InVF6 [R-3]
functional: r²SCAN
formation energy per atom: -3.05 eV per atom

TiInSn [Cmcm]
functional: vdW-DF-C09
remark: doubtful: it includes the strain energy of another functional's geometry
formation energy per atom: -0.19 eV per atom

Y4Rh2InGe4 [C2/m]
functional: r²SCAN
formation energy per atom: -0.97 eV per atom

W3FeS4 [P-1]
functional: r²SCAN+rVV10
remark: doubtful: it includes the strain energy of another functional's geometry
formation energy per atom: -0.54 eV per atom